First-principles data

| compound | symmetry | method | result |
|---|---|---|---|
| Zr2GeSi3 | C2 | r2SCAN | conventional cell volume 203.4 Å³; number of formula units Z 2; volume per atom 16.95 Å³ |
| rock-salt ZrN | Fm-3m | PET-OMAD-S (machine-learned potential) | volume of the conventional unit cell (8 atoms) 94.22 Å³ |
| Hg₂ReF₆ | #12 | r2SCAN | unit cell volume (Z = 2) 301.5 Å³ |
| ZrTiW₂N₂ | #38 | PET-MAD-S 1.6 (machine-learned potential) | cell volume 156.6 Å³; number of formula units Z 2 |